With r²SCAN+rVV10, we obtain for C4H8BF4N5 (#2) an average Bader charge of C of 1.17 e, an average Bader charge of H of 0.35 e, an average Bader charge of B of 2.52 e, an average Bader charge of N of -1.32 e and an average Bader charge of F of -0.86 e.